1. Ba3CaTiWO9 (P63mc): r2SCAN meta-GGA volume 15.0 A^3/atom
2. NiTeS2 (R-3m): HSE06 hybrid DFT calculated VBM–CBM gap 0.00 eV
3. LaRuIrB2 (I-4m2): DFT (PBEsol) (remark: without LO-TO splitting) top zone-centre optical mode 596 cm⁻¹
4. CaTaWO6 (P42nm): HSE06 hybrid DFT largest unsigned sphere-projected magnetic moment among tungsten sites 0.42 Bohr magnetons
5. PmPuO4 (R-3m): r2SCAN meta-GGA effective density of states in the valence band at 300 K 2.3e+20 per cm³, separation of the two highest valence bands in the VBM spin channel 0.00 eV, absolute energy difference between the majority- and minority-spin VBMs 0.78 eV
6. ordered CdGeAs₁.₅P₀.₅ (C2, monoclinic), vacant P site (Va_P), under the most favorable growth conditions for the defect: r2SCAN+rVV10 with HSE06 band edges charge-state 0 formation energy (EF at the VB maximum) 1.69 eV, charge-state -1 formation energy (EF at the VB maximum) 2.01 eV, charge-state -2 formation energy (EF at the VB maximum) 3.19 eV, charge-state -3 formation energy (EF at the VB maximum) 4.60 eV
7. C₂₅H₂₅BrO₅ (P1, triclinic): r2SCAN+rVV10 stiffness matrix element C24 2.0 GPa, stiffness matrix element C25 0.4 GPa, stiffness matrix element C26 -0.5 GPa, stiffness matrix element C34 1.6 GPa, stiffness matrix element C35 -0.9 GPa, stiffness matrix element C36 -0.7 GPa
8. La₃CuZn intermetallic (Cmcm, orthorhombic): r2SCAN meta-GGA total magnetic moment per atom 0.00 μB/atom